Compound  Space group  Case  Theory  Remark  Result
GaSiCN  P3m1  -  r2SCAN  -  theoretical density 4.777 g/cm3; mean distance to the closest neighbouring atom 1.853 angstrom; length of lattice vector a 3.116 angstrom; c lattice constant 5.118 angstrom; average nearest-neighbor distance at the 4-coordinate Ga site 1.965 angstrom
hexagonal Cu2Au7  P-62m  -  r2SCAN  -  ρλ figure of merit along the worst transport axis 12.6 ×10⁻¹⁶ Ω m²
trigonal ordered SnS0.25Se1.75  P3m1  -  optB88-vdW  -  direction-averaged hole mass mh (harmonic mean) 0.562 mₑ
interface of BaHf0.75Ti0.25O3 with Ba0.5Pb0.5Hf0.25Sn0.75O3 grown on Ba0.5Pb0.5Hf0.25Sn0.75O3(001)  -  -  a dielectric-dependent hybrid+SOC  -  valence band offset Ev(BaHf0.75Ti0.25O3) − Ev(Ba0.5Pb0.5Hf0.25Sn0.75O3) -0.146 eV; calculated band gap of BaHf0.75Ti0.25O3 4.443 eV; calculated band gap of Ba0.5Pb0.5Hf0.25Sn0.75O3 4.250 eV
orthorhombic Ba2Pd5As3  Ibam  -  r2SCAN  -  electron occupation of the 5p subshell per barium atom 6.0; occupied Ba 5p band center relative to the Fermi level -13.23 eV; electron occupation of the 4d subshell per palladium atom 9.4; occupied Pd 4d band center relative to the Fermi level -2.92 eV; electron occupation of the 4s subshell per arsenic atom 1.7; occupied As 4s band center relative to the Fermi level -11.17 eV
monoclinic K3Ho2TmSe6  C2/m  -  r²SCAN+rVV10 shifted to the HSE06 gap  -  RI (λ = 589 nm, ⊥ ab plane) 2.30; refractive index along the a axis at 589 nm 2.46; refractive index n along [010] at λ = 589 nm 2.46
tetragonal NbNi2Si2  I4/mmm  in the unit cell of ZrNi2Si2  PET-OMat-S (machine-learned potential)  -  softest optical mode frequency at q = 0 (negative if unstable) 119.2 1/cm
HfTa3Si2  Fmm2  compare: mixture  RPBE  -  RPBE equilibrium volume 17.04 Å^3/atom; energy of formation E_f at the RPBE level -0.579 eV per atom
orthorhombic LaMn4Si2  Cmmm  -  r2SCAN  -  ρλ figure of merit along the worst transport axis 23.0 ×10⁻¹⁶ Ω m²
hexagonal Hf3CoCu2Al3  P-62m  -  r2SCAN  -  ρλ figure of merit along the worst transport axis 22.0 ×10⁻¹⁶ Ω m²
orthorhombic NaCuTiS3  Pnma  -  r2SCAN  -  band-gap shift per unit pressure -21.7 meV/GPa; calculated bandgap volume deformation potential αV 0.91 eV; calculated direct band gap deformation potential ∂Eg,dir/∂ln V 0.88 eV; hydrostatic bulk modulus 42.0 GPa
Zr4Al11Ge  Pmmm  -  r2SCAN  -  density of states at the Fermi energy 0.29 per eV per atom
orthorhombic Ba4Lu6O13  Iba2  -  r2SCAN  -  elastic stiffness C11 195 GPa; elastic stiffness C12 71.3 GPa; elastic stiffness C13 59.1 GPa; elastic stiffness C22 181 GPa; elastic stiffness C23 69.1 GPa; elastic stiffness C33 190 GPa
tetragonal K2Au  I4/mcm  -  r2SCAN  -  E_f -0.20 eV per atom
Fr2KH3  Immm  -  r²SCAN+rVV10  -  calculated VBM–CBM gap 2.48 eV
rhombohedral Sb2Se2S  R-3m  -  r²SCAN+SOC  The undoped crystal's own electrons and holes change the coefficient by 10 μV/K or more up to 10¹⁸ per cm³ at 300 K, up to 10¹⁹ at 600 K and up to 10²⁰ at 900 K, and the second set's often at heavier doping and lower temperature too. Those values hang on the gap, and on giving electrons and holes the same relaxation time. r2SCAN usually makes a gap too narrow. HSE06 gives these bands a gap of 0.18 eV  undoped electrical conductivity over relaxation time along the a axis at room temperature 0.13 ×10¹⁸ per Ω m s; undoped electrical conductivity over relaxation time along the a axis at 600 K 0.70 ×10¹⁸ per Ω m s; undoped electrical conductivity over relaxation time along the a axis at 900 K 2.0 ×10¹⁸ per Ω m s; ratio of c-axis electrical conductivity to relaxation time at 600 K without doping 0.53 ×10¹⁸ per Ω m s; ratio of c-axis electrical conductivity to relaxation time at 900 K without doping 1.2 ×10¹⁸ per Ω m s